DFT results

MgZn7O8 (Cm) by DFT-r2SCAN => slope of the VB edge energy vs. temperature at T = 300 K in a fixed cell 0.18 meV/K, zero-point renormalization of the valence band maximum at fixed lattice parameters 158 meV, fixed-lattice ΔE_VBM(300 K) 185 meV
VF4 (I4/mmm) by r²SCAN+U+rVV10 => electron effective mass m* 27.00 m_0
a-Sb34Te66 (at.%) by r²SCAN+rVV10 (remark: a learned potential made the glass) => high-frequency dielectric constant ε∞ 22.5, ε_static 66.0
cubic K2SnCl6 (Fm-3m), +2% biaxial strain in the (001) plane by DFT (LDA) => strain energy 1.725 meV per atom, mean biaxial stress (tension positive) 0.508 GPa
Ga7Te10 (R32), (01-12) surface, ending in Ga over Ga and Te by r²SCAN+rVV10 => direction-averaged surface stress (tensile positive) 0.2 N/m
o'-P2O5, F at the O position, site 4c at 0.14 0.25 0.66, in the growth that favours it most by r²SCAN+rVV10 with HSE06 band edges => defect formation energy at mid-gap 0.83 eV
Tl3Zn2Cl2F5 (I4/mmm) by DFT-HSE06 => calculated smallest direct gap 4.03 eV, calculated band gap in the presence of spin-orbit coupling 3.54 eV, calculated smallest direct gap including spin–orbit coupling (SOC) 3.83 eV
Ca2ScAg3 (P4/mmm) by DFT-r2SCAN => cell length a 3.567 Å, lattice constant c 10.89 Å, crystal density 5.375 g/cm^3, mean nearest-neighbour distance 3.052 Å, mean Ca–neighbor distance (14 nearest neighbors) 3.374 Å
Na2PdO2 (R-3m) by DFT-HSE06 => atomic volume 16.2 Å3/atom
NiF3 (R-3), at 300 K by r²SCAN+U => lattice contribution to the thermal conductivity 12 W m-1 K-1, monoisotopic lattice thermal conductivity 12 W m-1 K-1, phonon thermal conductivity κph in grains of size 100 nm 8.0 W m-1 K-1, thermal diffusivity of the lattice 3.9 mm²/s, volumetric heat capacity at constant volume 3.07 MJ/(m³ K), Cv-weighted anharmonic phonon linewidth as % of frequency 1.9
TaNbC2 (Pmmn) by HSE12s+SOC => calculated VBM–CBM gap 0.00 eV
Ba2Y2Ag2S2Te3Se (Cm) by PET-OMAD-S (machine-learned potential) => bulk modulus B0 46 GPa
MnCo (R-3m) by rSCAN (remark: not the ground state; doubtful) => mean density of states in a window of roughly ±0.2 eV centred on EF 1.623 states/eV per atom, average vF 3.246 10⁵ m/s
LiMg2Pt5 (I4/mmm) by DFT-r2SCAN => calculated band gap in the presence of spin-orbit coupling 0.00 eV
Zn2TeSe (Cm), Te-on-Zn antisite, site 2a at 0.24 0 0.75 by DFT-HSE06 => (+1/+2) thermodynamic transition level above the valence band edge 0.19 eV, (+1/+2) thermodynamic transition level below the conduction band edge 1.91 eV, (0/+1) thermodynamic transition level above the valence band edge 0.67 eV, donor ionization energy (0/+1) 1.43 eV, acceptor ionization energy (−1/0) 1.60 eV, (−1/0) thermodynamic transition level below the conduction band edge 0.51 eV
Li2SnTeO6 (Pnn2) by DFT-r2SCAN => minimum Te–O interatomic distance 1.92 Å, minimum Li–O interatomic distance 1.94 Å, minimum Sn–O interatomic distance 2.04 Å